Simulation summary

Formula & Space group & Theory & Result \\
\hline
Mg$_7$SSe$_6$ & Imm2 & DFT-PBEsol & unit cell volume 716.7 Å³; number of formula units Z 2 \\
ordered Sr$_{0.5}$Ca$_{0.5}$F$_2$ & R$\bar{3}$m & DFT-PBE & unit cell volume (hexagonal axes) 554.4 Å³; number of atoms in the cell 36; volume per atom 15.40 Å³ \\
Lu$_2$OSeF$_2$ & R$\bar{3}$m & r2SCAN+SOC & unit cell volume (hexagonal axes, 36 atoms) 530.2 Å³ \\
ordered In$_{0.5}$Ga$_{0.5}$P & Cmmm & DFT-PBEsol & unit cell volume (48 atoms) 1144 Å³ \\
CaBi$_2$S$_3$O & Cm & DFT-PBEsol & unit cell volume 339.2 Å³; number of atoms in the cell 14; volume per atom 24.23 Å³ \\
Rb$_4$Na$_2$Zn$_2$O$_5$ & C2/m & r2SCAN+rVV10 & unit cell volume 484.6 Å³; number of formula units Z 2 \\
Re$_2$MoS$_5$Se & Cm & rVV10 & unit cell volume 341.4 Å³; number of atoms in the cell 18 \\
YAlSi & P6$_3$/mmc & DFT-r2SCAN & unit cell volume (Z = 2) 120.6 Å³ \\
HfZr$_2$N$_3$ & P$\bar{3}$m1 & DFT-r2SCAN & unit cell volume (6 atoms) 71.27 Å³ \\
Mg3HgSe4 & Cm & PET-OMAD-S (machine-learned potential) & unit cell volume 429.0 Å³; number of atoms in the cell 16 \\
Zn$_3$SiO$_5$ & P4/nmm & SevenNet-l3i5 (machine-learned potential) & unit cell volume 197.3 Å³; number of formula units Z 2 \\
Pt$_{2}$Si$_{2}$Sm & P4/nmm, tetragonal & DFT-r2SCAN & unit cell volume 174.9 Å³; number of formula units Z 2; volume per atom 17.49 Å³ \\
Li$_2$BiSe$_2$Br & R3m & DFT-r2SCAN & unit cell volume (hexagonal axes, Z = 3) 470.9 Å³ \\
HgBe2ZnS2Se2 & Cmm2 & MACE-MPA-0 (machine-learned potential) & unit cell volume (16 atoms) 323.9 Å³; volume per atom 20.24 Å³ \\
SrCaAgF5 & Cmcm & DFT-r2SCAN & unit cell volume (160 atoms) 2331 Å³ \\
Ca$_2$RhH$_6$ & Fm$\bar{3}$m & DFT-r2SCAN & unit cell volume (36 atoms) 371.2 Å³ \\
YInN$_2$ & P4/mmm & SevenNet-0 (machine-learned potential) & unit cell volume (Z = 1) 55.89 Å³; volume per atom 13.97 Å³ \\
Ta$_2$W & Cmcm & DFT-PBEsol & unit cell volume 202.7 Å³; number of formula units Z 4 \\
Zn$_4$Si & I4/m & MACE-MPA-0 (machine-learned potential) & unit cell volume (Z = 2) 155.7 Å³ \\
cubic CdSe & F$\bar{4}$3m & rSCAN & unit cell volume (8 atoms) 229.5 Å³ \\
MgPt$_5$Pd$_2$ & I4/mmm & SOGGA11 & unit cell volume 242.1 Å³; number of formula units Z 2 \\
RaCuO2 & Cmcm & r2SCAN+U & unit cell volume (Z = 4) 282.9 Å³; volume per atom 17.68 Å³ \\
K$_2$CaGeO$_4$ & I$\bar{4}$ & DFT-r2SCAN & unit cell volume (Z = 2) 278.7 Å³; volume per atom 17.42 Å³ \\
Tl$_2$BiSc$_5$Te$_{10}$ & C2/m & DFT-HSE06 & unit cell volume 1197 Å³; number of atoms in the cell 36 \\